Calculated properties

Task: estimate the r2SCAN meta-GGA result for Am2O5Ra3Te (space group Pmmm, orthorhombic).
Answer: closest Am–O contact distance 2.20 Å, closest Ra–O contact distance 2.77 Å and closest Ra–Te contact distance 3.78 Å

Task: estimate the r2SCAN meta-GGA result for Ni2RhPdSi2 (nickel rhodium palladium silicide) (space group P4mm, tetragonal).
Answer: bulk elastic modulus 221 GPa

Q: What does r2SCAN meta-GGA give for intermetallic Cr3Pt (space group Pm-3n, cubic)?
A: The highest spin moment in any atom-centred sphere is 2.64 μ_B.

Q: What does GGA-PBEsol give for intermetallic Hf2Cr3Fe (space group R-3m, rhombohedral)?
A: The density of states within about 0.2 eV of the Fermi energy is 0.977 states/eV per atom, the spin polarization around the Fermi energy is 3.50 % and the maximum spin magnetic moment on a single atom is 0.388 μ_B.

Q: What does r²SCAN+rVV10 give for Cd4STe3 (010) (space group Pmn21, orthorhombic) (outermost layer Cd2Te2, subsurface CdS)?
A: The perpendicular relaxation of the outermost cadmium atoms away from the slab's central plane is -0.66 Å and the perpendicular relaxation of the outermost tellurium atoms away from the slab's central plane is 0.25 Å.

Task: estimate the BLYP result for As2Ga4InP3 (space group R3m, rhombohedral).
Answer: computed bandgap energy 0.60 eV

Task: estimate the r²SCAN + SOC result for CsRbHgCl4 (cesium rubidium mercury chloride) (space group P21/m, monoclinic).
Answer: hole-band spin splitting 0.00 meV, VB spin-splitting coefficient α 0.00 eV Å, CB spin splitting 0.00 meV and coefficient α of the linear-in-k spin splitting in the conduction band 0.00 eV Å

Q: What does r2SCAN meta-GGA give for As2BaO8Zr (space group C2/m, monoclinic)?
A: The electron m* (∥ b) is 0.61 mₑ and the electron mass parallel to the a-axis is 1.1 mₑ.